Computed values

Task: estimate the r²SCAN+rVV10 shifted to the HSE06 gap result for NaPb2InCl6 (R3).
Answer: onset of direct absorption at 1 per μm 3.46 eV, calculated onset above band gap 0.04 eV, onset of direct absorption at 10 per μm 3.58 eV, direct absorption at 589 nm 0.00 per μm and efficiency of an ideal solar cell 0.5 μm thick by direct absorption 1.4 %

Task: estimate the r²SCAN+rVV10 shifted to the HSE06 gap result for Tc2KO2F9 (P2/c, #13).
Answer: onset of direct absorption at 1 per μm 3.19 eV, calculated onset above band gap 0.12 eV, onset of direct absorption at 10 per μm 5.85 eV, direct absorption at 589 nm 0.00 per μm and efficiency of an ideal solar cell 0.5 μm thick by direct absorption 2.1 %

Task: estimate the r²SCAN shifted to the HSE06 gap result for Zr3Rb2OF12 (R-3m, #166).
Answer: onset of direct absorption at 1 per μm 7.55 eV, calculated onset above band gap 0.00 eV, onset of direct absorption at 10 per μm 7.55 eV, direct absorption at 589 nm 0.00 per μm and efficiency of an ideal solar cell 0.5 μm thick by direct absorption 0.0 %

Task: estimate the r²SCAN+rVV10 shifted to the HSE06 gap result for Tl2LiNaI4 (P2/m, #10).
Answer: onset of direct absorption at 1 per μm 3.76 eV, calculated onset above band gap 0.97 eV, onset of direct absorption at 10 per μm 4.05 eV, direct absorption at 589 nm 0.00 per μm and efficiency of an ideal solar cell 0.5 μm thick by direct absorption 0.7 %

Task: estimate the r²SCAN shifted to the HSE06 gap result for Ti4Pb3BaO12 (Pmm2, #25).
Answer: onset of direct absorption at 1 per μm 3.87 eV, calculated onset above band gap 0.75 eV, onset of direct absorption at 10 per μm 4.35 eV, direct absorption at 589 nm 0.00 per μm and efficiency of an ideal solar cell 0.5 μm thick by direct absorption 0.2 %

Q: What does r²SCAN+rVV10 shifted to the HSE06 gap give for C13H17NO (P2_1, #4)?
A: The onset of direct absorption at 1 per μm is 4.97 eV, the calculated onset above band gap is 0.12 eV, the onset of direct absorption at 10 per μm is 5.03 eV, the direct absorption at 589 nm is 0.00 per μm and the efficiency of an ideal solar cell 0.5 μm thick by direct absorption is 0.0 %.

Q: What does r²SCAN shifted to the HSE06 gap give for Cr2LaNaO8 (I-4m2, #119)?
A: The onset of direct absorption at 1 per μm is 3.84 eV, the calculated onset above band gap is 0.15 eV, the onset of direct absorption at 10 per μm is 4.25 eV, the direct absorption at 589 nm is 0.00 per μm and the efficiency of an ideal solar cell 0.5 μm thick by direct absorption is 0.2 %.

Q: What does r²SCAN shifted to the HSE06 gap give for Bi2SiO5 (Pnma, #62)?
A: The onset of direct absorption at 1 per μm is 4.34 eV, the calculated onset above band gap is 0.57 eV, the onset of direct absorption at 10 per μm is 4.65 eV, the direct absorption at 589 nm is 0.00 per μm and the efficiency of an ideal solar cell 0.5 μm thick by direct absorption is 0.0 %.

Q: What does r²SCAN+U+rVV10 shifted to the HSE06 gap give for FeMnRb2Br6 (C2/m, #12)?
A: The onset of direct absorption at 1 per μm is 3.74 eV, the calculated onset above band gap is 0.57 eV, the onset of direct absorption at 10 per μm is 4.22 eV, the direct absorption at 589 nm is 0.00 per μm and the efficiency of an ideal solar cell 0.5 μm thick by direct absorption is 0.5 %.

Q: What does r²SCAN shifted to the HSE06 gap give for Cr2Cs3H9 (P6_3/mmc, #194)?
A: The onset of direct absorption at 1 per μm is 4.77 eV, the calculated onset above band gap is 0.01 eV, the onset of direct absorption at 10 per μm is 4.83 eV, the direct absorption at 589 nm is 0.00 per μm and the efficiency of an ideal solar cell 0.5 μm thick by direct absorption is 0.0 %.

Task: estimate the r²SCAN shifted to the HSE06 gap result for henmilite (Ca2CuB2O12H12).
Answer: onset of direct absorption at 1 per μm 4.41 eV, calculated onset above band gap 0.01 eV, onset of direct absorption at 10 per μm 6.21 eV, direct absorption at 589 nm 0.00 per μm and efficiency of an ideal solar cell 0.5 μm thick by direct absorption 0.0 %

Q: What does r²SCAN shifted to the HSE06 gap give for ScVO8Se2 (P2_1/c, #14)?
A: The onset of direct absorption at 1 per μm is 4.21 eV, the calculated onset above band gap is 0.07 eV, the onset of direct absorption at 10 per μm is 4.50 eV, the direct absorption at 589 nm is 0.00 per μm and the efficiency of an ideal solar cell 0.5 μm thick by direct absorption is 0.0 %.

Q: What does r²SCAN shifted to the HSE06 gap + spin-orbit coupling give for Li2CdI4 (I-4)?
A: The onset of direct absorption at 1 per μm is 3.68 eV, the calculated onset above band gap is 0.03 eV, the onset of direct absorption at 10 per μm is 4.30 eV, the direct absorption at 589 nm is 0.00 per μm and the efficiency of an ideal solar cell 0.5 μm thick by direct absorption is 0.6 %.

Task: estimate the r²SCAN+U+rVV10 shifted to the HSE06 gap result for Mn2Fr3Cl7 (I4/mmm, #139).
Answer: onset of direct absorption at 1 per μm 5.61 eV, calculated onset above band gap 0.32 eV, onset of direct absorption at 10 per μm 5.76 eV, direct absorption at 589 nm 0.00 per μm and efficiency of an ideal solar cell 0.5 μm thick by direct absorption 0.0 %

Q: What does r²SCAN+rVV10 shifted to the HSE06 gap give for C6H18CoHgN4S5Sb2 (P-1, #2)?
A: The onset of direct absorption at 1 per μm is 2.79 eV, the calculated onset above band gap is 0.00 eV, the onset of direct absorption at 10 per μm is 3.04 eV, the direct absorption at 589 nm is 0.00 per μm and the efficiency of an ideal solar cell 0.5 μm thick by direct absorption is 6.8 %.

Q: What does r²SCAN+rVV10 shifted to the HSE06 gap give for LiKICl (P3m1, #156)?
A: The onset of direct absorption at 1 per μm is 5.59 eV, the calculated onset above band gap is 0.02 eV, the onset of direct absorption at 10 per μm is 6.19 eV, the direct absorption at 589 nm is 0.00 per μm and the efficiency of an ideal solar cell 0.5 μm thick by direct absorption is 0.0 %.

Task: estimate the r²SCAN+rVV10 shifted to the HSE06 gap result for C11H14N4O2 (P1, #1).
Answer: onset of direct absorption at 1 per μm 5.84 eV, calculated onset above band gap 0.08 eV, onset of direct absorption at 10 per μm 6.13 eV, direct absorption at 589 nm 0.00 per μm and efficiency of an ideal solar cell 0.5 μm thick by direct absorption 0.0 %

Q: What does r²SCAN shifted to the HSE06 gap give for BaCuCm2O5 (P4/mbm)?
A: The onset of direct absorption at 1 per μm is 3.77 eV, the calculated onset above band gap is 0.40 eV, the onset of direct absorption at 10 per μm is 4.03 eV, the direct absorption at 589 nm is 0.00 per μm and the efficiency of an ideal solar cell 0.5 μm thick by direct absorption is 0.4 %.

Task: estimate the r²SCAN+U+rVV10 shifted to the HSE06 gap result for RbKV2Cl8 (R-3).
Answer: onset of direct absorption at 1 per μm 3.60 eV, calculated onset above band gap 0.03 eV, onset of direct absorption at 10 per μm 3.74 eV, direct absorption at 589 nm 0.00 per μm and efficiency of an ideal solar cell 0.5 μm thick by direct absorption 0.9 %

Q: What does r²SCAN+rVV10 shifted to the HSE06 gap give for PH4I (P4/nmm)?
A: The onset of direct absorption at 1 per μm is 4.91 eV, the calculated onset above band gap is 0.09 eV, the onset of direct absorption at 10 per μm is 5.13 eV, the direct absorption at 589 nm is 0.00 per μm and the efficiency of an ideal solar cell 0.5 μm thick by direct absorption is 0.0 %.

Task: estimate the r²SCAN+U shifted to the HSE06 gap result for K2Co(H2P2O7)2·2H2O (P-1, #2).
Answer: onset of direct absorption at 1 per μm 6.35 eV, calculated onset above band gap 1.21 eV, onset of direct absorption at 10 per μm 8.31 eV, direct absorption at 589 nm 0.00 per μm and efficiency of an ideal solar cell 0.5 μm thick by direct absorption 0.0 %

Q: What does r²SCAN+rVV10 shifted to the HSE06 gap give for CdLiRbS2 (I-4m2, #119)?
A: The onset of direct absorption at 1 per μm is 3.16 eV, the calculated onset above band gap is 0.10 eV, the onset of direct absorption at 10 per μm is 4.02 eV, the direct absorption at 589 nm is 0.00 per μm and the efficiency of an ideal solar cell 0.5 μm thick by direct absorption is 3.2 %.

Q: What does r²SCAN shifted to the HSE06 gap give for Cu2YHoO4 (P-3m1, #164) (remark: 4f levels left out)?
A: The onset of direct absorption at 1 per μm is 4.06 eV, the calculated onset above band gap is 0.11 eV, the onset of direct absorption at 10 per μm is 4.11 eV, the direct absorption at 589 nm is 0.00 per μm and the efficiency of an ideal solar cell 0.5 μm thick by direct absorption is 0.0 %.

Task: estimate the r²SCAN shifted to the HSE06 gap result for SrSiO3 (P2_12_12_1, #19).
Answer: onset of direct absorption at 1 per μm 7.07 eV, calculated onset above band gap 0.59 eV, onset of direct absorption at 10 per μm 7.93 eV, direct absorption at 589 nm 0.00 per μm and efficiency of an ideal solar cell 0.5 μm thick by direct absorption 0.0 %

Q: What does r²SCAN shifted to the HSE06 gap give for AmLaRa2O6 (I4/m, #87)?
A: The onset of direct absorption at 1 per μm is 3.40 eV, the calculated onset above band gap is 0.12 eV, the onset of direct absorption at 10 per μm is 4.26 eV, the direct absorption at 589 nm is 0.00 per μm and the efficiency of an ideal solar cell 0.5 μm thick by direct absorption is 0.8 %.

Task: estimate the r²SCAN+rVV10 shifted to the HSE06 gap result for NH4LiPO3F (P2_1/c, #14).
Answer: onset of direct absorption at 1 per μm 8.16 eV, calculated onset above band gap 0.76 eV, onset of direct absorption at 10 per μm 9.12 eV, direct absorption at 589 nm 0.00 per μm and efficiency of an ideal solar cell 0.5 μm thick by direct absorption 0.0 %

Q: What does r²SCAN shifted to the HSE06 gap + spin-orbit coupling give for Bi3O7P (C2/m, #12)?
A: The onset of direct absorption at 1 per μm is 3.32 eV, the calculated onset above band gap is 0.28 eV, the onset of direct absorption at 10 per μm is 4.18 eV, the direct absorption at 589 nm is 0.00 per μm and the efficiency of an ideal solar cell 0.5 μm thick by direct absorption is 1.9 %.

Task: estimate the r²SCAN shifted to the HSE06 gap result for CaOBr2 (Cm, #8).
Answer: onset of direct absorption at 1 per μm 3.92 eV, calculated onset above band gap 0.42 eV, onset of direct absorption at 10 per μm 4.34 eV, direct absorption at 589 nm 0.00 per μm and efficiency of an ideal solar cell 0.5 μm thick by direct absorption 0.1 %

Q: What does r²SCAN+U shifted to the HSE06 gap give for NiUO4 (Imma)?
A: The onset of direct absorption at 1 per μm is 3.50 eV, the calculated onset above band gap is 0.23 eV, the onset of direct absorption at 10 per μm is 3.91 eV, the direct absorption at 589 nm is 0.00 per μm and the efficiency of an ideal solar cell 0.5 μm thick by direct absorption is 1.3 %.

Q: What does r²SCAN shifted to the HSE06 gap give for V4GdEu3O16 (C222, #21)?
A: The onset of direct absorption at 1 per μm is 3.52 eV, the calculated onset above band gap is 0.06 eV, the onset of direct absorption at 10 per μm is 3.78 eV, the direct absorption at 589 nm is 0.00 per μm and the efficiency of an ideal solar cell 0.5 μm thick by direct absorption is 1.2 %.

Task: estimate the r²SCAN shifted to the HSE06 gap result for NaSrAlF6 (Pna21).
Answer: onset of direct absorption at 1 per μm 9.90 eV, calculated onset above band gap 0.33 eV, onset of direct absorption at 10 per μm 10.38 eV, direct absorption at 589 nm 0.00 per μm and efficiency of an ideal solar cell 0.5 μm thick by direct absorption 0.0 %

Q: What does r²SCAN+U shifted to the HSE06 gap give for LiVP2O7 (P21)?
A: The onset of direct absorption at 1 per μm is 3.37 eV, the calculated onset above band gap is 0.06 eV, the onset of direct absorption at 10 per μm is 5.25 eV, the direct absorption at 589 nm is 0.00 per μm and the efficiency of an ideal solar cell 0.5 μm thick by direct absorption is 1.4 %.